Computed values

Within r²SCAN, NaTlBe2F6 [#15] is found to have an electron effective mass mn* (density of states) of 0.81 m0, an effective density of states in the conduction band at 300 K of 1.8e+19 cm⁻³, a splitting between the lowest and second-lowest conduction bands of 0.33 eV, a hole effective mass of 4.7 m0, a density-of-states mass md* for holes of 8.4 m0 and an effective density of states at the valence band edge at 300 K of 6.1e+20 cm⁻³.

Au2InSn4 [#166] was studied in r²SCAN, where its Voigt–Reuss–Hill shear modulus equals 12.50 GPa, its VRH-averaged elastic modulus E equals 35.19 GPa, its c11 equals 80.28 GPa, its c12 equals 55.09 GPa, its c13 equals 57.31 GPa and its c33 equals 74.30 GPa.

Within r2SCAN+U, Mn2Pt2O7 [Fd-3m] is found to have a bulk modulus B of 184 GPa.

Within r2SCAN+U+rVV10, Tl2AgMnBr5 [#36] is found to have a first-neighbor distance r(Ag–Br) of 2.58 Å, a first-neighbor distance r(Mn–Br) of 2.70 Å and a first-neighbor distance r(Tl–Br) of 3.19 Å.

ordered Ba0.75Sr0.25O [#65] was studied in r2SCAN+D3(BJ), where its lowest optical phonon frequency at Γ (imaginary shown as negative) equals 65.39 cm^-1, its mean high-frequency relative permittivity equals 3.822 and its directionally averaged long-wavelength refractive index equals 1.955.

Within r2SCAN+SOC, Y2Ge2O7 [#96] is found to have a spin-orbit-induced spin splitting in the valence band of 1 meV and a conduction-band spin splitting of 0.00 meV.

Mn3GeC [#63] was studied in r²SCAN, where its electric field gradient Vzz at Ge equals 8.97 ×10²¹ V/m², its ηQ(Ge) equals 0.66, its magnitude of the Ge quadrupole coupling constant equals 42.5 MHz, its highest Ge NQR frequency equals 6.83 MHz, its electric field gradient Vzz at C equals -0.80 ×10²¹ V/m² and its ηQ(C) equals 0.39.

Ti3NiCu2 [#164] was studied in PBEsol, where its G equals 18 GPa and its Young's modulus equals 51 GPa.

gamma-SnF2 was studied in HSE06, where its computed direct gap Eg^dir equals 4.91 eV, its computed band gap including spin-orbit coupling equals 4.18 eV and its computed minimum vertical band gap in the presence of SOC equals 4.84 eV.

SiTe [R3m] (gap: HSE06, wavelength: 248, period: 100, width: 30, height: 150) was studied in r2SCAN+rVV10, with independent particles, where its n_film(248 nm) equals 1.35 and its imaginary refractive index k of the film at 248 nm equals 1.97.

Within r²SCAN, Sc2FeZn6 [#12] is found to have a bulk modulus B of 93 GPa.

A (1 0 0) slab of AuCu2SiS4 [#121] (film 8.0 angstroms in thickness) was studied in MACE-MPA-0 (machine-learned potential), where its surface energy equals 0.39 J/m2.

Within r²SCAN, TiMoGa [I4/mmm] is found to have a ρλ figure of merit along the worst transport axis of 13.3 ×10⁻¹⁶ Ω m².

CsErZnSe3 [#63] was studied in r2SCAN+rVV10 shifted to the HSE06 gap, where its index of refraction along a at a wavelength of 589 nm equals 2.46, its refractive index nb at 589 nm equals 2.32 and its refractive index along the c axis at 589 nm equals 2.47.

Within r²SCAN, ZrTi2Pd4P4 [#6] is found to have a G of 67.4 GPa, a Young's modulus of 176 GPa, a negative ratio of transverse to axial strain of 0.31, a density ρ of 7.03 g cm⁻³, a bulk modulus under hydrostatic loading of 152 GPa and a universal elastic anisotropy (AU) of 0.26.

Within r²SCAN, ScZrCu2Ga2 [#187] (cell parameters taken from YZrCu2Ga2) is found to have a mean NN distance of 2.612 Å and a ⟨d⟩ from the Sc site to its 14 NNs of 3.123 Å.

Ca3Mg2Cu2As4 [#164] was studied in PET-OMat-S (machine-learned potential), where its Voigt–Reuss–Hill shear modulus equals 39.61 GPa, its VRH-averaged elastic modulus E equals 96.32 GPa, its c11 equals 125.9 GPa, its c12 equals 37.56 GPa, its c13 equals 27.03 GPa and its c33 equals 85.00 GPa.

Within PBEsol, CsAgBr2 [#166] is found to have a c11 of 27.48 GPa, a c12 of 29.53 GPa, a c13 of 22.23 GPa, a c33 of 40.26 GPa and a c44 of 11.42 GPa.

Within r²SCAN, ErH2 on AlN(000-1) is found to have an interfacial energy of 1.75 J/m2.

Within r²SCAN, a (0001) slab of Fe3Al2Si [#164] is found to have a work function of 4.42 eV.

Sr2IrCuC [#123] was studied in r²SCAN, where its mean atoms-in-molecules (AIM) basin volume for Sr equals 19.5 Å³, its mean atoms-in-molecules (AIM) basin volume for Ir equals 30.3 Å³, its mean atoms-in-molecules (AIM) basin volume for Cu equals 31.4 Å³ and its mean atoms-in-molecules (AIM) basin volume for C equals 13.6 Å³.

Within r²SCAN, Pt5Cu2Ga [#55] is found to have a magnitude of the Ga quadrupole coupling constant of 18.6 MHz and a highest Ga NQR frequency of 10.1 MHz.

Within MACE-MPA-0 (machine-learned potential), ordered Al0.5Ga0.5TaO4 [#8] (remark: without LO-TO splitting) is found to have a top zone-centre optical mode of 880 cm^-1.

Within r2SCAN+D3(BJ)-ATM, RbKAgAs [#11] is found to have a static k value of 10.1.

Within r²SCAN, TbCu4Ag [#216] is found to have a mean atoms-in-molecules (AIM) charge on Tb of 1.54 e, a mean atoms-in-molecules (AIM) charge on Cu of -0.28 e and a mean atoms-in-molecules (AIM) charge on Ag of -0.40 e.

Within r²SCAN, a (1 0 0) slab of SrSn(PO4)2 [#15] is found to have a surface energy of 0.86 J/m2.

Hf4N3 [#166] was studied in PET-MAD-S 1.6 (machine-learned potential) (remark: without LO-TO splitting), where its top zone-centre optical mode equals 517 cm^-1.

Within r²SCAN, MgPtAsO6 [#163] is found to have a 298 K rms displacement ⟨u_c²⟩^(1/2) of magnesium atoms of 0.078 Å, a root mean square atomic displacement (Mg, ⊥ c, 298 K) of 0.077 Å, a 298 K rms displacement ⟨u_c²⟩^(1/2) of platinum atoms of 0.059 Å, a root mean square atomic displacement (Pt, ⊥ c, 298 K) of 0.048 Å, a 298 K rms displacement ⟨u_c²⟩^(1/2) of arsenic atoms of 0.062 Å and a root mean square atomic displacement (As, ⊥ c, 298 K) of 0.057 Å.

the Ru(0001)–LiNbO3(11−20) interface was studied in r2SCAN+rVV10 (remark: this method failed a lab check: a work of adhesion's change between two substrates), where its work of separation W_sep equals 1.55 J/m2, its interfacial work of adhesion (bounded above by 2γ of the metal) equals 1.55 J/m2 and its angle of contact equals 122 deg.

PtIrSe4 [P2/m] was studied in r2SCAN+rVV10, where its ε″ (interband, 3 eV) equals 14 and its ε″ (interband, 5 eV) equals 5.9.

Within r²SCAN, Ca2Pt3O8 [#12] (at T = 300 K) is found to have a median vg of heat-carrying phonons along the κ_max direction of 2.1 km s⁻¹ and a median phonon lifetime (heat-carrying modes, κ_max direction) of 22 ps.

Hf2ZrCo3 [#65] was studied in r²SCAN, where its mean atoms-in-molecules (AIM) basin volume for Hf equals 14.3 Å³, its mean atoms-in-molecules (AIM) basin volume for Zr equals 14.1 Å³ and its mean atoms-in-molecules (AIM) basin volume for Co equals 18.0 Å³.